DFT results

| compound | symmetry | method | result |
|---|---|---|---|
| MgNiFeSnSe$_4$ | No. 6 | r2SCAN+rVV10 | volume of the unit cell (Z = 2) 348.0 Å³; volume per atom 21.75 Å³ |
| Cl6 Ge1 Mg1 Rb2 | Amm2, no. 38 | r2SCAN+rVV10 | unit-cell volume 533.2 Å³; number of formula units Z 2 |
| Al(AsF$_6$)F$_2$ | No. 12 | r2SCAN | volume of the conventional unit cell (40 atoms) 535.2 Å³; volume per atom 13.38 Å³ |
| Cu8Ge3 | P21/m | r2SCAN+rVV10 | cell volume (22 atoms) 272.4 Å³; volume per atom 12.38 Å³ |
| magnesium cobalt germanide MgCo$_2$Ge$_2$ | No. 139 | r2SCAN | volume of the unit cell 147.0 Å³; number of formula units Z 2 |
| lonsdaleite-type Sn | - | PET-OMAD-S (machine-learned potential) | unit-cell volume 139.1 Å³; number of atoms in the cell 4 |
| SiSn | Pmma | LDA | cell volume 105.7 Å³; number of atoms in the cell 4; volume per atom 26.41 Å³ |
| zinc blende GaSb | - | MACE-MPA-0 (machine-learned potential) | unit cell volume (8 atoms) 238.7 Å³ |
| SnGe | Imm2 | GFN1-xTB (tight binding) | volume of the conventional unit cell 340.1 Å³; number of formula units Z 6 |
| TbTmS$_2$Cl$_2$ | No. 25 | r2SCAN+rVV10 | cell volume (6 atoms) 156.3 Å³; volume per atom 26.05 Å³ |
| InAl2BP4 | R3m | PBEsol+D3 | unit-cell volume (hexagonal axes, 24 atoms) 464.4 Å³ |
| ScZn2NiB | P4/mmm | HSE06 | unit cell volume (5 atoms) 67.84 Å³ |